DFT results

Q: What does r2SCAN give for Au2GeSe3 [#44]?
A: The frequency of the lowest Γ-point optical mode (negative values denote imaginary frequencies) is -45.22 1/cm.

Task: estimate the rVV10 result for TlCdFBr2 [P21/m].
Answer: frequency of the lowest Γ-point optical mode (negative values denote imaginary frequencies) 34.51 1/cm

In the lab, unstrained AlAs (F-43m) shows a refractive index of 2.97 (300 K). In the lab, unstrained AlAs (zinc-blende, F-43m) shows an electronic permittivity of 8.2.
Q: What does r2SCAN give for B3 AlAs (-2% biaxial strain parallel to (111))?
A: The frequency of the lowest Γ-point optical mode (negative values denote imaginary frequencies) is 366.0 1/cm, the relative permittivity ε_r (electronic contribution, averaged over directions) is 8.124, the polarization-averaged long-wavelength refractive index is 2.850 and the Δn (n_e − n_o) is 0.041.

Task: estimate the rVV10 result for ordered PtS0.75Se1.25 [#156].
Answer: frequency of the lowest Γ-point optical mode (negative values denote imaginary frequencies) 24.52 1/cm

Q: What does PET-MAD-S 1.6 (machine-learned potential) give for RuCuIn [P4/nmm]?
A: The frequency of the lowest Γ-point optical mode (negative values denote imaginary frequencies) is 69.00 1/cm.

Task: estimate the r2SCAN result for AuSiAs [#160] (uniaxial strain ∥ [11-20]: +1.5%).
Answer: frequency of the lowest Γ-point optical mode (negative values denote imaginary frequencies) 85.01 1/cm, relative permittivity ε_r (electronic contribution, averaged over directions) 11.09 and polarization-averaged long-wavelength refractive index 3.331

Q: What does Stillinger-Weber (force field) give for Cd2Zn3S2Te3 [#160] (+2.4% biaxial strain parallel to (0001))?
A: The frequency of the lowest Γ-point optical mode (negative values denote imaginary frequencies) is 35.87 1/cm.

Q: What does HSE06+D3(BJ) give for rhombohedral Bi2Se3 [#166]?
A: The frequency of the lowest Γ-point optical mode (negative values denote imaginary frequencies) is 44.30 1/cm.

Task: estimate the HSE06 result for NiAs-type PtSn.
Answer: frequency of the lowest Γ-point optical mode (negative values denote imaginary frequencies) 78.95 1/cm

Task: estimate the r2SCAN result for GaAl3P2As2 [#25] (at a pressure of 6 GPa).
Answer: frequency of the lowest Γ-point optical mode (negative values denote imaginary frequencies) 84.89 1/cm, lattice thermal conductivity at 300 K, averaged over x, y and z 42.54 W m⁻¹ K⁻¹ and average lattice thermal conductivity of the isotopically pure crystal at 300 K 43.03 W m⁻¹ K⁻¹

Q: What does LDA give for TaP [#109] (+0.8% biaxial strain parallel to (001))?
A: The frequency of the lowest Γ-point optical mode (negative values denote imaginary frequencies) is 144.2 1/cm.

Task: estimate the r2SCAN result for In2GaP2As [#119].
Answer: frequency of the lowest Γ-point optical mode (negative values denote imaginary frequencies) 55.01 1/cm, lattice thermal conductivity at 300 K, averaged over x, y and z 22.77 W m⁻¹ K⁻¹, lattice thermal conductivity perpendicular to the c axis at 300 K 25.25 W m⁻¹ K⁻¹ and average lattice thermal conductivity of the isotopically pure crystal at 300 K 22.99 W m⁻¹ K⁻¹

Measurements on unstrained BaTiO3 (P4mm) find an electronic permittivity of 5.76 (square of refractive index) and a refractive index of 2.4 (average index).
Q: What does r2SCAN give for tetragonal perovskite BaTiO3 (-2.4% biaxial strain parallel to (110))?
A: The frequency of the lowest Γ-point optical mode (negative values denote imaginary frequencies) is -122.8 1/cm, the relative permittivity ε_r (electronic contribution, averaged over directions) is 5.688 and the polarization-averaged long-wavelength refractive index is 2.385.

Task: estimate the r2SCAN result for SrHgO2 [#194].
Answer: frequency of the lowest Γ-point optical mode (negative values denote imaginary frequencies) 18.85 1/cm, relative permittivity ε_r (electronic contribution, averaged over directions) 3.546, polarization-averaged long-wavelength refractive index 1.883 and Δn (n_e − n_o) 0.274

Task: estimate the HSEsol result for tetragonal Pt2Si.
Answer: frequency of the lowest Γ-point optical mode (negative values denote imaginary frequencies) 145.3 1/cm

As measured, ZnS (sphalerite, F-43m) has a refractive index of 2.37 (at 589 nm, mineral). As measured, ZnS (wurtzite, P63mc) has a size of the birefringence of 0.02. As measured, ZnS (zincblende, F-43m) has an electronic permittivity of 5.07.
Q: What does PBEsol give for ZnS [P3m1]?
A: The frequency of the lowest Γ-point optical mode (negative values denote imaginary frequencies) is 33.10 1/cm, the relative permittivity ε_r (electronic contribution, averaged over directions) is 6.060, the polarization-averaged long-wavelength refractive index is 2.462 and the Δn (n_e − n_o) is 0.013.

Q: What does PBEsol give for AlPS3Se [P1] (+1.6% biaxial strain in the (001) plane)?
A: The frequency of the lowest Γ-point optical mode (negative values denote imaginary frequencies) is 75.28 1/cm, the relative permittivity ε_r (electronic contribution, averaged over directions) is 5.777 and the polarization-averaged long-wavelength refractive index is 2.404.

Q: What does PBEsol give for Mg2NCl [#166]?
A: The frequency of the lowest Γ-point optical mode (negative values denote imaginary frequencies) is 92.54 1/cm, the lattice thermal conductivity at 300 K, averaged over x, y and z is 10.04 W m⁻¹ K⁻¹, the lattice thermal conductivity perpendicular to the c axis at 300 K is 12.49 W m⁻¹ K⁻¹, the lattice thermal conductivity parallel to c (300 K) is 5.142 W m⁻¹ K⁻¹ and the average lattice thermal conductivity of the isotopically pure crystal at 300 K is 10.49 W m⁻¹ K⁻¹.

Task: estimate the PET-OMAD-S (machine-learned potential) result for SnHgS2 [#156] (remark: doubtful: it relaxed to a cell whose proportions differ from the given one's by over 8%).
Answer: frequency of the lowest Γ-point optical mode (negative values denote imaginary frequencies) 15.91 1/cm

Task: estimate the SevenNet-0 (machine-learned potential) result for Ca2AlF8 [#12] (shear strain of +3% between the [100] and [010] directions).
Answer: frequency of the lowest Γ-point optical mode (negative values denote imaginary frequencies) 74.11 1/cm

Q: What does MACE-MPA-0 (machine-learned potential) give for CuIn [#194]?
A: The frequency of the lowest Γ-point optical mode (negative values denote imaginary frequencies) is 91.14 1/cm.

Q: What does PET-OMat-S+D3(BJ) (machine-learned potential) give for Sr4Te3 [#166] (at a pressure of 0.5 GPa)?
A: The frequency of the lowest Γ-point optical mode (negative values denote imaginary frequencies) is 40.41 1/cm.

As measured, unstrained MgSe (rock salt, Fm-3m) has a refractive index of 2.44 (at 589 nm). As measured, unstrained MgSe (rock-salt, Fm-3m) has an electronic permittivity of 5.95.
Q: What does r2SCAN give for wurtzite MgSe [#186] (-1% biaxial strain parallel to (0001))?
A: The frequency of the lowest Γ-point optical mode (negative values denote imaginary frequencies) is 58.28 1/cm, the relative permittivity ε_r (electronic contribution, averaged over directions) is 4.240, the polarization-averaged long-wavelength refractive index is 2.059 and the Δn (n_e − n_o) is 0.024.

Task: estimate the r2SCAN result for τ-MnAl [#123].
Answer: frequency of the lowest Γ-point optical mode (negative values denote imaginary frequencies) 279.0 1/cm